Computed values

We ran DFT-r2SCAN on Li7O3 (Pmmn) and found that its unit cell volume is 757.6 Å³ and its number of formula units Z is 8. We ran DFT-r2SCAN on Pt₄SrB₄ (I4/m, no. 87) and found that its unit cell volume (Z = 2) is 248.8 Å³ and its volume per atom is 13.82 Å³. When Mo₉TiTa₂ (Immm, no. 71) is calculated with r²SCAN+SOC, the unit cell volume is 382.5 Å³ and the number of formula units Z is 2. We ran DFT-HSE06 on MnTi₂CrZr₂ (Cmcm, no. 63) (remark: doubtful: it relaxed to a cell whose proportions differ from the given one's by over 8%) and found that its unit-cell volume (24 atoms) is 402.6 Å³. When La3Ru2Ge3 (C2/m) is calculated with DFT-PBEsol, the cell volume (Z = 2) is 360.0 Å³ and the volume per atom is 22.50 Å³. When α-BiLi is calculated with DFT-r2SCAN, the volume of the unit cell is 47.78 Å³ and the number of atoms in the cell is 2. When NiAg₃TeF₃ (P6₃22, no. 182) is calculated with DFT-PBE, the unit cell volume is 298.4 Å³, the number of atoms in the cell is 16 and the volume per atom is 18.65 Å³. When FeRuHfGe (F4̄3m, no. 216) is calculated with DFT-HSE06, the volume of the unit cell (16 atoms) is 225.8 Å³ and the volume per atom is 14.12 Å³. When beta-indium sesquiselenide (R3̄m, no. 166) is calculated with DFT (LDA), the volume of the conventional unit cell (hexagonal axes) is 360.5 Å³ and the number of atoms in the cell is 15. We ran SevenNet-l3i5+D3(BJ) (machine-learned potential) on GaAlO3 (R32) and found that its unit cell volume (hexagonal axes) is 276.5 Å³, its number of atoms in the cell is 30 and its volume per atom is 9.218 Å³. We ran r²SCAN+D4 on metallic silver (Ag) and found that its volume of the unit cell is 68.12 Å³ and its number of atoms in the cell is 4. We ran DFT-r2SCAN on FeSeI (I212121) and found that its cell volume V (Z = 4) is 387.7 Å³. When SnInNi₆ (P6̄m2, no. 187) is calculated with DFT-HSE06, the volume of the unit cell is 100.3 Å³ and the number of formula units Z is 1. When MgCaLiNaBr₆ (R3, no. 146) is calculated with DFT-r2SCAN, the unit cell volume (hexagonal axes) is 824.2 Å³, the number of formula units Z is 3 and the volume per atom is 27.47 Å³. When ordered KCd₀.₅Zn₀.₅As (P6̄m2, no. 187) is calculated with DFT (LDA), the cell volume V (6 atoms) is 158.5 Å³. When Pd₆Ti₂HfMg₃ (Cmmm, no. 65) is calculated with MACE-MPA-0 (machine-learned potential), the cell volume is 400.5 Å³ and the number of formula units Z is 2. We ran DFT-r2SCAN on CrIr5 (Amm2) and found that its unit cell volume is 166.1 Å³ and its number of formula units Z is 2. We ran DFT-r2SCAN on Sr2YCu2NbO8 (P4/mmm) and found that its unit-cell volume is 174.3 Å³ and its number of atoms in the cell is 14. When Al₄PtCo₂ (Cm, no. 8) is calculated with DFT-r2SCAN, the unit cell volume (Z = 2) is 183.4 Å³ and the volume per atom is 13.10 Å³. When SnHf₃O₈ (P2, no. 3) is calculated with DFT-r2SCAN, the volume of the conventional unit cell is 145.9 Å³, the number of formula units Z is 1 and the volume per atom is 12.16 Å³. We ran DFT-PBEsol on BiFeMn (P6̄2m, no. 189) and found that its conventional cell volume (9 atoms) is 148.2 Å³. We ran DFT-r2SCAN on Sc2W (I4/mmm) and found that its unit cell volume is 127.1 Å³ and its number of formula units Z is 2. We ran DFT-PBEsol on NbTiCN (R3m, no. 160) and found that its unit cell volume (hexagonal axes) is 122.5 Å³, its number of atoms in the cell is 12 and its volume per atom is 10.21 Å³. When BaZrV2O8 (P-3m1) is calculated with PET-OMat-S (machine-learned potential), the volume of the conventional unit cell is 209.5 Å³ and the number of formula units Z is 1.